r²SCAN gives the Nb-Pt-Zn compound Nb$_{2}$Pt$_{9}$Zn (P4/mmm, #123) a bulk modulus of 252 GPa.